Calculations on ClF5 [Cmc21, orthorhombic] with r²SCAN+rVV10 yield a unit cell volume (24 atoms) of 320.4 Å³ and a volume per atom of 13.35 Å³.
With MS2, we obtain for NiAgCuAl [F-43m, cubic] a unit cell volume (Z = 4) of 207.8 Å³ and a volume per atom of 12.99 Å³.
Calculations on CaMn2O8 [P-3m1] with PET-OMat-S+D3(BJ) (machine-learned potential) yield a unit cell volume of 163.4 Å³ and a number of formula units Z of 1.
Calculations on TiIrCu4 [F-43m] with HSE06 hybrid DFT yield a unit cell volume of 302.5 Å³ and a number of atoms in the cell of 24.
With r2SCAN meta-GGA, we obtain for RhAsS [P213, cubic] a unit cell volume of 196.0 Å³ and a number of atoms in the cell of 12.
With r2SCAN meta-GGA, we obtain for TiW2Re [F-43m, cubic] a unit cell volume (16 atoms) of 246.4 Å³.
With r2SCAN meta-GGA, we obtain for FeCoAs6 [C2/m, monoclinic] a unit cell volume of 561.9 Å³ and a number of formula units Z of 4.
Calculations on ZnSiPAs [R3m, rhombohedral] with DFT (PBE) yield a unit cell volume (hexagonal axes, 12 atoms) of 252.1 Å³.
With r2SCAN meta-GGA, we obtain for Sr4La4Al6WSiO24 [Cmmm, orthorhombic] a unit cell volume of 879.2 Å³ and a number of atoms in the cell of 80.
With r²SCAN+rVV10, we obtain for Cs2NaYbI6 [Fm-3m, cubic] a unit cell volume (40 atoms) of 1752 Å³.
With r2SCAN meta-GGA, we obtain for Cu2ZnGeTeSe3 [Cm, monoclinic] a unit cell volume (Z = 2) of 369.0 Å³.
With SevenNet-0 (machine-learned potential), we obtain for LaCoAgSi2 [F222, orthorhombic] a unit cell volume (20 atoms) of 365.3 Å³.
Calculations on Mg3ZnN [Pm-3m] with r2SCAN meta-GGA yield a unit cell volume (Z = 1) of 76.78 Å³.
Calculations on wurtzite InAs with DFT (PBEsol) yield a unit cell volume (4 atoms) of 112.8 Å³.
Calculations on Ba2SrSn3O9 [P4/mmm] with rigid-ion Morse (force field) yield a unit cell volume (15 atoms) of 207.7 Å³.
With MACE-MPA-0 (machine-learned potential), we obtain for RbCO [Fmmm] a unit cell volume of 468.7 Å³ and a number of formula units Z of 8.
With r2SCAN meta-GGA, we obtain for α-PbO2-type SnO2 a unit cell volume of 143.1 Å³ and a number of atoms in the cell of 12.
With DFT-LDA, we obtain for Pt5SiAs [P4/mmm, tetragonal] a unit cell volume of 106.9 Å³ and a number of formula units Z of 1.
Calculations on WZrTi2N4 [Pmm2] with DFT (PBEsol) yield a unit cell volume (8 atoms) of 80.29 Å³.
With r2SCAN meta-GGA, we obtain for Sc6Zr2C7 [Fm-3m, cubic] a unit cell volume of 834.0 Å³ and a number of atoms in the cell of 60.
With PET-OMat-S (machine-learned potential), we obtain for AuSi [P63/mmc, hexagonal] a unit cell volume (4 atoms) of 73.76 Å³.
With WC, we obtain for ReAlPb [I4mm, tetragonal] a unit cell volume (6 atoms) of 105.0 Å³.
With HSE06 hybrid DFT, we obtain for MgScTi [I4mm, tetragonal] a unit cell volume of 127.4 Å³, a number of formula units Z of 2 and a volume per atom of 21.23 Å³.
Calculations on Ti2WNbC4 [P4mm, tetragonal] with r2SCAN meta-GGA yield a unit cell volume of 83.78 Å³, a number of formula units Z of 1 and a volume per atom of 10.47 Å³.
With HSE06 hybrid DFT, we obtain for RbYIn2I6 [R3] a unit cell volume (hexagonal axes, 30 atoms) of 1480 Å³.
Calculations on K3TaBi2O9 [P4/mmm, tetragonal] with PET-OMat-S (machine-learned potential) yield a unit cell volume (Z = 1) of 221.3 Å³ and a volume per atom of 14.75 Å³.
With rVV10, we obtain for W3Se4Te2 [P-3m1, trigonal] a unit cell volume (9 atoms) of 208.2 Å³ and a volume per atom of 23.14 Å³.
Calculations on NaAlGe [P4/nmm, tetragonal] with r2SCAN meta-GGA yield a unit cell volume (6 atoms) of 126.5 Å³ and a volume per atom of 21.09 Å³.
Calculations on MgCd3SeTe3 [Pmm2, orthorhombic] with MS-PBEl yield a unit cell volume of 267.5 Å³ and a number of formula units Z of 1.
Calculations on Ga7P2As5 [R3m] with r2SCAN meta-GGA yield a unit cell volume (hexagonal axes) of 924.4 Å³ and a number of atoms in the cell of 42.
With r²SCAN+U, we obtain for Mg3V2O5 [C2/m, monoclinic] a unit cell volume (Z = 4) of 384.0 Å³.
Calculations on Ga2SbAsSe2 [P3m1] with r2SCAN meta-GGA yield a unit cell volume (Z = 1) of 170.7 Å³.